{"compound": "K0.5Na0.5Ta0.75Nb0.25O3–Ba0.5Pb0.5TiO3 heterointerface on a (001) SrTiO3 substrate", "method": "a dielectric-dependent hybrid + spin-orbit coupling", "remark": "this method failed a lab check: barrier for electrons", "conduction-band edge of Ba0.5Pb0.5TiO3 above that of K0.5Na0.5Ta0.75Nb0.25O3 [eV]": -0.048}
{"compound": "Zn0.8125Cd0.1875Se0.3125Te0.6875–CdSTe (56.25% Te) heterointerface on a (001) GaSb substrate", "method": "HSE06 + spin-orbit coupling", "conduction-band edge of CdS0.4375Te0.5625 above that of Zn0.8125Cd0.1875Se0.3125Te0.6875 [eV]": -0.505, "valence-band edge of Zn0.8125Cd0.1875Se0.3125Te0.6875 above that of CdS0.4375Te0.5625 [eV]": 0.151, "calculated band gap E_g of Zn0.8125Cd0.1875Se0.3125Te0.6875 [eV]": 1.571, "calculated band gap E_g of CdS0.4375Te0.5625 [eV]": 1.217}
{"compound": "SiGe (21.875% Ge)–Si heterointerface on a (110) Si substrate", "method": "HSE06 + spin-orbit coupling", "conduction-band edge of Si above that of Si0.78125Ge0.21875 [eV]": -0.056, "valence-band edge of Si0.78125Ge0.21875 above that of Si [eV]": 0.240, "calculated band gap E_g of Si0.78125Ge0.21875 [eV]": 0.938, "calculated band gap E_g of Si [eV]": 1.123}
{"compound": "InGaAs (37.5% In)–GaAsSb (43.75% Sb) heterointerface on a (001) GaAs0.5625Sb0.4375 substrate", "method": "HSE06 + spin-orbit coupling", "conduction-band edge of GaAs0.5625Sb0.4375 above that of In0.375Ga0.625As [eV]": 0.402, "valence-band edge of In0.375Ga0.625As above that of GaAs0.5625Sb0.4375 [eV]": -0.315, "calculated band gap E_g of In0.375Ga0.625As [eV]": 0.672, "calculated band gap E_g of GaAs0.5625Sb0.4375 [eV]": 0.758}